First-principles data

tetragonal Co2CuAl3 [#123] by r2SCAN meta-GGA => energy above hull (E_hull) 7 meV per atom, atomisation energy per atom 4.46 eV per atom, density of states at the Fermi level 0.24 per eV per atom, bare electronic specific heat coefficient γ 3.42 mJ/(mol K²), calculated density 6.10 g cm⁻³
cubic YCo4Zn [#216] by r2SCAN meta-GGA => energy above hull (E_hull) 102 meV per atom, atomisation energy per atom 4.15 eV per atom, density of states at the Fermi level 1.01 per eV per atom, bare electronic specific heat coefficient γ 14.28 mJ/(mol K²), calculated density 7.80 g cm⁻³
Y5Ga3 [P4/ncc] by r2SCAN meta-GGA => energy above hull (E_hull) 10 meV per atom, atomisation energy per atom 4.24 eV per atom, density of states at the Fermi level 0.68 per eV per atom, bare electronic specific heat coefficient γ 12.88 mJ/(mol K²), calculated density 5.24 g cm⁻³
monoclinic Ni4Au2Si7 [#12] by r2SCAN meta-GGA => energy above hull (E_hull) 0.0 meV per atom, atomisation energy per atom 4.81 eV per atom, density of states at the Fermi level 0.14 per eV per atom, bare electronic specific heat coefficient γ 4.3 mJ/(mol K²), calculated density 7.65 g cm⁻³, formation energy per atom including spin-orbit coupling -0.339 eV per atom